First-principles data

Formula  Space group  System  Theory  Surface electron affinity [eV]  lab value
sinhalite (AlBMgO4)  -  (1 2 1) slab, outermost layer half a layer of O, subsurface 3 O, from the bulk band edges  hybrid DFT (HSE06)  0.80  -
AgInTeS  Cc  (11-1) surface, ending in Te over In, Te and In, from the bulk band edges  r2SCAN+rVV10  4.66  -
orthorhombic scandium tungstate  -  (0 1 0) slab, outermost layer 4 O, subsurface W and 2 W, from the bulk band edges  hybrid DFT (HSE06)  5.20  -
Ba4Hf3O10  I4/mmm  (100) surface, ending in Ba4Hf3O10 over Ba4Hf3O10, from the bulk band edges  hybrid DFT (HSE06)  0.16  -
Al2PSb  Pmc21  (110) surface, 10.6 Å film  DFT (r2SCAN)  3.80  -
N2SZr2  P-3m1  (11-20) slab, 7.2 Å thick film  DFT (PBEsol)  3.41  -
Sb2Se3  C2/m  (20-1) surface, ending in SbSe over Se and Sb, from the bulk band edges  r2SCAN+rVV10  4.14  Sb2Se3 (Pnma): surface electron affinity = 4.15 eV
Br5Cs2Tl  Pnma  (1 0 1) slab, outermost layer 2 Br, subsurface Cs, TlBr (out of CsTlBr), Cs (out of CsTlBr), Br and 2 Br, from the bulk band edges  r2SCAN+rVV10  4.34  -